Simulation summary

[r²SCAN] Ba3Al4O9 [C2]: unit cell volume = 525.4 Å³, number of formula units Z = 2
[r2SCAN+rVV10] CaGe5P6Se18 [P1]: unit cell volume = 1505 Å³, number of atoms in the cell = 60, volume per atom = 25.08 Å³
[PET-OMat-S (machine-learned potential)] As3P5Tc2 [P1]: unit cell volume = 174.0 Å³, number of atoms in the cell = 10
[LDA] KO2Ta [R3m]: unit cell volume (hexagonal axes, 12 atoms) = 144.3 Å³
[RPBE] CaF2-type NiSi2: unit cell volume = 163.9 Å³, number of atoms in the cell = 12
[r²SCAN] LaTaN3 [C2/m]: unit cell volume = 296.6 Å³, number of formula units Z = 4, volume per atom = 14.83 Å³
[PBEsol] Cd3Hg3S4Se2 [Cm]: unit cell volume = 629.8 Å³, number of formula units Z = 2
[PBEsol] C2LaMo2 [I4/mmm]: unit cell volume (Z = 2) = 149.0 Å³
[r2SCAN+rVV10] K2MgTe4U [P2/m]: unit cell volume (Z = 1) = 273.8 Å³, volume per atom = 34.23 Å³
[PBEsol] CdHg4S4Se [Imm2]: unit cell volume = 520.9 Å³, number of atoms in the cell = 20
[mBEEF] AlGaO2 [R-3m]: unit cell volume (hexagonal axes) = 124.4 Å³, number of formula units Z = 3
[r2SCAN+rVV10] FeNbSe3 [P-31c]: unit cell volume (Z = 4) = 404.4 Å³, volume per atom = 20.22 Å³
[r²SCAN] Mo2Nb2TaW4 [C2/m]: unit cell volume = 295.6 Å³, number of formula units Z = 2
[r2SCAN+rVV10] Cs2Sb2Si [Ibam]: unit cell volume = 842.8 Å³, number of atoms in the cell = 20, volume per atom = 42.14 Å³
[rev-vdW-DF2] SnGe7Se5Te3 [Pm]: unit cell volume = 412.3 Å³, number of atoms in the cell = 16
[r²SCAN] Fe4Rh3Sn4Ti4 [P-43m]: unit cell volume = 236.7 Å³, number of atoms in the cell = 15